formula; symmetry; system; method; remark; result
PrGeSi; Imma, orthorhombic; -; r2SCAN meta-GGA; -; "width of hyperbolic range 0.00 eV; mean interband ε2 from 800 to 2500 nm 43"
Li2VO(SO4)2; I4cm, tetragonal; -; r2SCAN+U; -; energy of formation -2.03 eV per atom
orthorhombic Si2N2O; Cmc2_1, orthorhombic; diffusion of interstitial Na, q=+1; r2SCAN meta-GGA; -; migration barrier (along [0 0 1]) 0.52 eV
YZrCu4; Pmmm, orthorhombic; -; r2SCAN meta-GGA; -; "reflectance (450 nm) 44 %; reflectance (550 nm) 63 %; reflectance (633 nm) 73 %; reflectance (650 nm) 74 %"
chalcopyrite ZnSnSb2; -; C-on-Sb substitution (CSb), in the growth regime where the defect forms most readily; r2SCAN+rVV10 with HSE06 band edges; -; formation energy with Fermi level in mid gap 2.61 eV
Zr6C2ON3; C2/m, monoclinic; -; r2SCAN meta-GGA; -; "interband ε2 (3 eV) 2.3; interband ε2 (5 eV) 6.4"
SmTiO3; Pnma; -; r2SCAN+U; -; "mean on site force constant (Sm) 205 N/m; mean on site force constant (Ti) 294 N/m; mean on site force constant (O) 166 N/m"
TaNbRh2Sn2; Pm, monoclinic; -; r2SCAN meta-GGA; -; bulk modulus 175 GPa
RbTmO2; R-3m, rhombohedral; N-on-O substitution (NO); r2SCAN with HSE06 band edges; -; "zero phonon line (electron capture at charge 0) 2.69 eV; relaxation energy (electron capture at charge 0) 0.94 eV; mean phonon energy (electron capture at charge 0) 42 meV; lower bound on the Huang Rhys factor (electron capture at charge 0) 22.2; classical barrier to nonradiative capture (electron capture at charge 0) 0.82 eV; emission peak if radiative (electron capture at charge 0) 1.75 eV"
Li4YNp3S8; R-3m, rhombohedral; -; r2SCAN meta-GGA; -; "sizes of spin moments (with spin-orbit coupling, Np) 3.48 μB; net spin moment (with spin-orbit coupling) 11.62 μB per formula unit"
La3Tl; Pm-3m, cubic; -; r2SCAN meta-GGA; -; "mean Bader charge (La) 0.60 e; mean Bader charge (Tl) -1.80 e"
Sc2N; R-3m, rhombohedral; -; r2SCAN, from the Fermi surface; -; mean plasma frequency 3.54 eV
MnNi2Cu; I-4m2, tetragonal; -; r2SCAN meta-GGA; -; "quadrupole coupling size (Cu) 3.02 MHz; highest NQR line (Cu) 1.54 MHz"
CaYAg2Ga4; Amm2, orthorhombic; -; r2SCAN meta-GGA; -; energy of formation -0.47 eV per atom
CaScSn2; Amm2; -; r2SCAN meta-GGA; -; "nearest neighbours (Sn–Sn) 2.94 Å; nearest neighbours (Ca–Sn) 3.04 Å; nearest neighbours (Sc–Sn) 3.11 Å"
Se3Te2; Cc, monoclinic; -; r2SCAN+D3(BJ); -; mean electron mass 0.39 electron masses
LiSrCaAlO4; P2_1, monoclinic; -; r2SCAN+rVV10; -; volume 12.9 Å³ per atom
Cu(111) on top of Sb2S3(100); -; -; r2SCAN+rVV10 with HSE06 band edges; this method failed a lab check: a barrier's change between two metals on one substrate; "electron barrier 0.37 eV; hole barrier 1.41 eV"
MgPdZn2; Pmmn, orthorhombic; -; r2SCAN meta-GGA; -; "shear modulus 28.4 GPa; Young's modulus 77.9 GPa; Poisson ratio 0.37; density 7.28 g/cm³; hydrostatic bulk modulus 100 GPa; universal anisotropy index 3.4"
Ni2In3; P-3m1, trigonal; (11-20) in-plane biaxial strain of +2%, no out-of-plane cell relaxation; r2SCAN meta-GGA; -; "density of states within about 0.2 eV of the Fermi level 0.319 states/eV per atom; energy relative to the unstrained cell 10.54 meV/atom; mean in-plane stress, positive in tension 4.570 GPa"
Gd2Zn(SO4)2(TeO3)2(001) surface; P-1, triclinic; Gd termination above O; r2SCAN meta-GGA; -; surface energy 0.76 J/m²
La2Rh4In3; Cmce, orthorhombic; -; r2SCAN meta-GGA; -; "field gradient Vzz (La) -4.99 ×10²¹ V/m²; field gradient's asymmetry (La) 0.67; quadrupole coupling size (La) 24.9 MHz; highest NQR line (La) 5.08 MHz"
W5Mn; Cmmm, orthorhombic; -; r2SCAN meta-GGA; -; "sizes of spin moments (with spin-orbit coupling, Mn) 2.89 μB; net spin moment (with spin-orbit coupling) 2.23 μB per formula unit"
KTl2USe4; P2/m, monoclinic; -; r2SCAN+rVV10; -; "hole mass (at 7° from the normal to the ab plane) 0.63 m_e; hole mass (along b) 1.4 m_e; hole mass (at 7° from a) 6.5 m_e"